Simulation summary

With DFT-PBEsol, we obtain for Al4MoNb3 in No. 107 a unit cell volume (Z = 2) of 263.8 Å³.

With DFT-r2SCAN, we obtain for Ni3Sn in I4/mmm a unit cell volume (8 atoms) of 100.5 Å³.

Calculations on Pb5ZnSTe5 in P3m1 with DFT-PBEsol yield a volume of the conventional unit cell (Z = 1) of 466.7 Å³.

Calculations on InDy2Se in No. 63 with DFT-r2SCAN yield a volume of the unit cell (Z = 4) of 411.2 Å³.

Calculations on ZrO2 in No. 60 with HISS yield a unit cell volume (12 atoms) of 147.5 Å³.

Calculations on SnMg3SSe3 in No. 8 with DFT-r2SCAN yield a volume of the conventional unit cell (16 atoms) of 345.4 Å³ and a volume per atom of 21.59 Å³.

Calculations on Ba2Mg4CoPt in Pm with DFT-r2SCAN (remark: doubtful) yield a unit cell volume of 655.7 Å³ and a number of formula units Z of 3.

With r²SCAN+rVV10, we obtain for VPt2S6 in P-3m1 a volume of the unit cell of 166.8 Å³ and a number of atoms in the cell of 9.

Calculations on MnTi2Si2 in No. 127 with DFT-r2SCAN yield a conventional cell volume of 145.0 Å³, a number of atoms in the cell of 10 and a volume per atom of 14.50 Å³.

Calculations on CoNi3Si2 in P-3m1 with DFT-PBE yield a cell volume V (Z = 1) of 65.38 Å³.

Calculations on Zr3Te4 in No. 12 with r²SCAN+rVV10 yield a volume of the unit cell of 381.1 Å³ and a number of atoms in the cell of 14.

Calculations on SnSi in No. 51 with GFN1-xTB (tight binding) yield a volume of the unit cell of 107.6 Å³ and a number of formula units Z of 2.